DFT results

- tetragonal Ta₃Te (space group P4/nmm, tetragonal): r2SCAN magnetic moment 0.00 Bohr magnetons per atom
- tetragonal Ca₂TiPt₇P₃ (space group I4̄m2, tetragonal): r2SCAN magnetic moment 0.00 Bohr magnetons per atom
- B19 TiAu martensite: LDA (remark: doubtful: the result may owe much to the strain of another method's geometry) magnetic moment 0.25 Bohr magnetons per atom
- tetragonal Zr₂CrIr₂CuGa₂ (space group P4̄m2, tetragonal): v2-sregTM magnetic moment 0.25 Bohr magnetons per atom